Simulation summary

| crystal | symmetry | system | theory | remark | result |
|---|---|---|---|---|---|
| monoclinic AlNbO$_{4}$ | - | free holes | r²SCAN+SOC | - | Seebeck coefficient (1e+18 cm⁻³ doping, 600 K) 819 μV/K; Seebeck coefficient (1e+19 cm⁻³ doping, 600 K) 620 μV/K; Seebeck coefficient (1e+20 cm⁻³ doping, 600 K) 422 μV/K; Seebeck coefficient (1e+21 cm⁻³ doping, 600 K) 228 μV/K |
| NaLiO$_{2}$ | P6$_{3}$/mmc | - | LDA | - | lowest optical phonon frequency at Γ (imaginary shown as negative) 99.10 cm⁻¹; mean clamped-ion dielectric constant 2.784; isotropically averaged refractive index n(λ → ∞) 1.669; signed birefringence (n$_{ε}$ − n$_{ω}$) 0.142 |
| 48.6ZrO$_{2}$·40.9HfO$_{2}$·10.5Ta$_{2}$O$_{5}$ glass | - | - | r²SCAN+rVV10 | a learned potential made the glass; this method failed its lab check; its conductivities tend to be low | κ$_{AF}$ at 100 K 0.434 W m-1 K-1; κ$_{AF}$ at 150 K 0.609 W m-1 K-1; κ$_{AF}$ at 200 K 0.739 W m-1 K-1; κ$_{AF}$ at 250 K 0.833 W m-1 K-1; κ$_{AF}$ at 400 K 0.985 W m-1 K-1; κ$_{AF}$ at 500 K 1.03 W m-1 K-1 |
| TaZn$_{3}$ | P4/mmm | - | LDA | - | lowest optical phonon frequency at Γ (imaginary shown as negative) 121.5 cm⁻¹ |
| GaAl$_{3}$N$_{4}$ | Pmn2$_{1}$ | missing Ga atom | r²SCAN with HSE06 band edges | - | zero-phonon line for electron capture in charge state -2 1.77 eV; lattice reorganization energy λ (e⁻ capture, initial q = -2) 0.67 eV; mean phonon energy ħω for electron capture at q = -2 80 meV; lower bound on the Huang–Rhys factor S for electron capture in charge state -2 8.3; classical ΔE$_{b}$ for nonradiative electron capture at charge -2 0.45 eV; luminescence peak if a centre of charge -2 captures an electron radiatively 1.10 eV |
| Ba$_{2}$YInSe$_{5}$ | Cmc2$_{1}$ | - | r²SCAN+SOC | - | intrinsic electron or hole concentration at 900 K 4.6e+15 per cm³ |
| MnSbO | P4/nmm | - | r²SCAN+rVV10 | - | ΔE$_{f}$ -1.15 eV atom⁻¹ |
| Zn$_{2}$FeWO$_{6}$ | P1 | - | r²SCAN+U | - | bulk modulus 157 GPa |
| Nb$_{2}$Co$_{2}$AlSb | I-42d | 121Sb nuclear gamma resonance (NGR) spectrum | r²SCAN | - | isomeric shift of Sb referred to InSb 3.04 mm/s; Sb Mössbauer quadrupole coupling constant e²qQ -1.27 mm/s; V$_{zz}$ at the Sb nucleus 2.90 ×10²¹ V/m²; electric field gradient asymmetry η at the antimony nucleus 0.00 |
| YGaCO | P63mc | - | HSE06 | - | calculated E$_{g}$ (direct) 3.506 eV; median of the energy distribution of optical transitions 6.608 eV |
| Sc$_{2}$Pd$_{8}$P | Immm | - | r²SCAN | - | Bader partial charge averaged over Sc sites 1.66 e; Bader partial charge averaged over Pd sites -0.43 e; Bader partial charge averaged over P sites 0.09 e |
| Bi2Sb2S3Se3 | R3m | - | r²SCAN+D3(BJ) | doubtful | orientationally averaged effective hole mass (harmonic average) 0.985 m_e |
| Ag2GaBO4 | I-4 | Si on Ga's site | HSE06 | - | charge-state transition level (+/0) under the CBM 0.04 eV |
| La$_{3}$Ni$_{7}$Pd$_{2}$ | R-3m | - | r²SCAN | - | bare conduction-electron plasma energy E$_{p}$ 2.32 eV; lowest of the three principal unscreened plasma energies 2.04 eV; lowest-energy plasmon 10.85 eV; opaque-surface solar absorptance α$_{sol}$ 41 %; luminous transmittance of a 10 nm thick film 19 %; width of the hyperbolic frequency range 0.00 eV |
| La$_{2}$Ni$_{4}$InGa$_{3}$ | P-4m2 | - | r²SCAN | - | d$_{NN}$(Ni–Ga) 2.39 Å; d$_{NN}$(Ni–In) 2.56 Å; d$_{NN}$(La–Ni) 3.16 Å |
| Cu$_{2}$MgTiS$_{4}$ | I-42m | F at the S position | r²SCAN with HSE06 band edges | further charges may be stable | number of unpaired electrons per defect of charge +1 0.00; number of unpaired electrons per defect of charge 0 1 |
| BiTiGeO$_{6}$ | P-31c | - | r²SCAN | - | Ge 4s orbital occupancy per atom 0.5; occupied Ge 4s band centre relative to E$_{F}$ -7.88 eV; Ge 4p orbital occupancy per atom 0.9; occupied Ge 4p band centre relative to E$_{F}$ -5.16 eV; O 2p orbital occupancy per atom 4.9; occupied O 2p band centre relative to E$_{F}$ -3.15 eV |
| NbS$_{4}$ | C2/c | - | r²SCAN and r²SCAN+rVV10 | - | static dielectric constant 7.5 |
| Sr$_{2}$Pd$_{3}$Ag | R-3m | - | r²SCAN | - | phonon cutoff energy 25 meV |
| D024 ZrPd$_{3}$ | P6$_{3}$/mmc | - | r²SCAN | - | bulk modulus 187 GPa |
| amorphous Si4O5N2 | - | W on Si's site, mean over sites | HSE06 | this method missed its lab check in oxides; a learned potential made the glass; HSE06 spreads holes too much in silica | vertical CTL (+2 → +1) vs. VBM 1.77 eV; vertical transition level (+2 → +1), depth below the conduction band minimum 3.69 eV; vertical CTL (+1 → 0) vs. VBM 3.31 eV; vertical transition level (+1 → 0), depth below the conduction band minimum 2.15 eV; vertical CTL (0 → +1) vs. VBM 1.22 eV; vertical transition level (0 → +1), depth below the conduction band minimum 4.24 eV |
| Mn2CrO6 | P-31m | - | r²SCAN+U | - | color coordinate L* 56; a* coordinate in CIELAB color space 1; CIE b* -7; C* 7 |
| Ni$_{5}$PdZn$_{6}$ | Cmmm | - | r²SCAN | - | bare plasma frequency ω$_{pl}$ 6.17 eV; Fermi velocity v$_{F}$ (rms) 8.19 ×10⁵ m/s; ρ·λ 10.9 ×10⁻¹⁶ Ω m²; lowest Drude plasma frequency 5.20 eV; plasma frequency along the direction where it is highest 7.65 eV; resistivity × MFP along the best axis 7.11 ×10⁻¹⁶ Ω m² |
| CoNi$_{2}$Pt | Cm | - | r²SCAN | - | ρλ along the worst axis 10.7 ×10⁻¹⁶ Ω m²; degree of transport spin polarisation 50 % |
| SrIn$_{2}$Se$_{4}$ | Cccm | - | r²SCAN+rVV10 | - | first moment of the normalized strontium partial phonon density of states 96 cm⁻¹; first moment of the normalized indium partial phonon density of states 125 cm⁻¹; first moment of the normalized selenium partial phonon density of states 136 cm⁻¹ |
| Fe$_{3}$Rh$_{4}$Si | I4/mmm | - | r²SCAN | - | V$_{zz}$ at the Rh nucleus -2.38 ×10²¹ V/m²; electric field gradient asymmetry η at the rhodium nucleus 0.16; V$_{zz}$ at the Si nucleus 0.00 ×10²¹ V/m² |
| ZrNbMn$_{2}$ | P4/mmm | - | r²SCAN | - | V$_{zz}$ at the Zr nucleus -6.95 ×10²¹ V/m²; electric field gradient asymmetry η at the zirconium nucleus 0.00; magnitude of the Zr quadrupole coupling constant 29.6 MHz; Zr NQR frequency ν$_{NQR}$ (highest line) 8.88 MHz; V$_{zz}$ at the Nb nucleus 5.01 ×10²¹ V/m²; electric field gradient asymmetry η at the niobium nucleus 0.00 |
| Fe7SnN2 | P4/mmm | - | PBEsol+DMFT at 600 K with a fixed double counting | - | magnetic-ion character at the poorer band edge in DMFT, set to 0 if gapless or if a wide band determines the gap 0.00 %; mean long-time local moment on iron in dynamical mean-field theory 1.59 Bohr magnetons |
| TlBaScCl$_{6}$ | P-31c | - | r²SCAN+rVV10 | - | magnitude of the Cl quadrupole coupling constant 9.96 MHz; Cl NQR frequency ν$_{NQR}$ (highest line) 5.36 MHz |
| RhPdZnGa | F-43m | - | PBEsol | - | cell volume per atom 13.5 Å3/atom |
| BaZn | R-3m | - | MS2 | - | DOS within ~0.4 eV of E$_{F}$ 1.054 states/eV per atom; energy per atom referenced to the CsCl-type structure -62.31 meV per atom |
| K$_{3}$CeNp$_{2}$S$_{6}$ | C2/m | - | r²SCAN+rVV10 | - | absolute local spin moment on Ce including SOC 1.04 Bohr magnetons; absolute local spin moment on Np including SOC 3.49 Bohr magnetons; net spin magnetic moment including spin–orbit interaction 8.74 μB per formula unit |